We ran PBEsol+DMFT on monoclinic ordered Pd₄Sn₀.₅Ge₀.₅ (space group C2/m) and found that its Sommerfeld constant is 4.120 mJ/(mol K²).
We ran PBEsol+DMFT on tetragonal CoTi₄ (space group I4/m) and found that its Sommerfeld constant is 19.575 mJ/(mol K²).
We ran PBEsol+DMFT on tetragonal Co₂VTiAs₂ (space group P-4m2) and found that its Sommerfeld constant is 38.934 mJ/(mol K²).
When orthorhombic Ti₂HfO (space group Cmmm) is calculated with PBEsol+DMFT, the Sommerfeld constant is 5.412 mJ/(mol K²).
When the (0001) surface of rhombohedral Co₂Se₃ (space group R-3c) (7.7 Å slab) is calculated with PBEsol+DMFT, the Sommerfeld constant is 7.405 mJ/(mol K²).
We ran PBEsol+DMFT on tetragonal MgNi₃ (space group I4/mmm) and found that its Sommerfeld constant is 29.380 mJ/(mol K²).
When tetragonal CrTi₈ (space group I4/mmm) is calculated with PBEsol+DMFT, the Sommerfeld constant is 53.964 mJ/(mol K²).
When cubic Ni₄ZrSb (space group F-43m) is calculated with PBEsol+DMFT, the Sommerfeld constant is 43.164 mJ/(mol K²).
When D022 Al₃V (space group I4/mmm) is calculated with PBEsol+DMFT, the Sommerfeld constant is 3.168 mJ/(mol K²).
We ran PBEsol+DMFT on hexagonal TiS (space group P6₃/mmc) and found that its Sommerfeld constant is 4.672 mJ/(mol K²).
When hexagonal Co₃Ta (space group P6₃/mmc) is calculated with PBEsol+DMFT, the Sommerfeld constant is 10.968 mJ/(mol K²).
When hexagonal InCoY₃S₇ (space group P6₃) is calculated with PBEsol+DMFT (remark: doubtful: the run may have ended in a false, metastable or unconverged electronic or spin state), the Sommerfeld constant is 49.15 mJ/(mol K²).